Calculated properties

PmPr2Rb3S6 (C2/m)
functional: HSE06 hybrid DFT
remark: 4f levels left out
calculated energy gap: 3.13 eV

Rh3Ti2, thin (001)-oriented layer, ~8 Å thick
functional: HISS
calculated energy gap: 0.00 eV